Q: What does r2SCAN give for SrSc2O4 (Fd-3m)?
A: The highest polar LO phonon frequency is 646 cm⁻¹.

Task: estimate the r2SCAN and r2SCAN+rVV10 result for K2P3 (Fmmm).
Answer: highest polar LO phonon frequency 505 cm⁻¹

Q: What does r2SCAN and r2SCAN+rVV10 give for rhombohedral NaTbSe₂ (R3̄m)?
A: The highest polar LO phonon frequency is 224 cm⁻¹.

Q: What does PBEsol+U give for cubic CuFe₅O₈ (F4̄3m)?
A: The highest polar LO phonon frequency is 589 cm⁻¹.

Task: estimate the r2SCAN result for strontianite (strontium carbonate).
Answer: highest polar LO phonon frequency 1568 cm⁻¹

Task: estimate the r2SCAN and r2SCAN+rVV10 result for YSbSe3 (P21/m).
Answer: highest polar LO phonon frequency 230 cm⁻¹

Task: estimate the r2SCAN result for Mg4Se3S (Pm-3m).
Answer: highest polar LO phonon frequency 338 cm⁻¹

Task: estimate the r2SCAN and r2SCAN+rVV10 result for rhombohedral Cu₃NbTe₃Se (R3m).
Answer: highest polar LO phonon frequency 303 cm⁻¹

Task: estimate the r2SCAN+U+rVV10 and HSE06 result for α-FeC₂O₄·2H₂O.
Answer: highest polar LO phonon frequency 3522 cm⁻¹

Q: What does r2SCAN give for scheelite-type calcium selenate?
A: The highest polar LO phonon frequency is 930 cm⁻¹.

Task: estimate the r2SCAN result for cubic ScNiAs (F4̄3m).
Answer: highest polar LO phonon frequency 290 cm⁻¹

Task: estimate the r2SCAN and r2SCAN+rVV10 result for hexagonal lanthanum chloride (P6₃/m).
Answer: highest polar LO phonon frequency 255 cm⁻¹

Q: What does r2SCAN and r2SCAN+rVV10 give for orthorhombic ordered CdSe₀.₇₅S₀.₂₅ (Pmn2₁)?
A: The highest polar LO phonon frequency is 285 cm⁻¹.

Q: What does r2SCAN give for monoclinic PbGe(PO₄)₂ (C2/c)?
A: The highest polar LO phonon frequency is 1220 cm⁻¹.

Task: estimate the r2SCAN result for trigonal silver hexafluorotitanate (P3̄1m) (remark: has imaginary modes).
Answer: highest polar LO phonon frequency 668 cm⁻¹

Q: What does r2SCAN give for Ca4LaO(BO3)3 (Cm)?
A: The highest polar LO phonon frequency is 1354 cm⁻¹.

Q: What does r2SCAN and HSE06 give for trigonal CaIrTeO₆ (P3̄1c)?
A: The highest polar LO phonon frequency is 696 cm⁻¹.

Task: estimate the r2SCAN result for triclinic ZnAl₂Se₃S (P1).
Answer: highest polar LO phonon frequency 458 cm⁻¹

Task: estimate the r2SCAN result for PdSnS (Pca21).
Answer: highest polar LO phonon frequency 318 cm⁻¹

Task: estimate the r2SCAN+U result for orthorhombic BaNiO₂ (Cmcm).
Answer: highest polar LO phonon frequency 628 cm⁻¹

Q: What does r2SCAN give for h-terbium indate?
A: The highest polar LO phonon frequency is 645 cm⁻¹.

Task: estimate the r2SCAN result for rhombohedral AuInS₂ (R3̄m).
Answer: highest polar LO phonon frequency 391 cm⁻¹

Task: estimate the PBEsol+U result for orthorhombic CaCuO₂ (Cmmm).
Answer: highest polar LO phonon frequency 589 cm⁻¹

Task: estimate the r2SCAN and r2SCAN+rVV10 result for tetragonal bismuth oxychloride (P4/nmm).
Answer: highest polar LO phonon frequency 542 cm⁻¹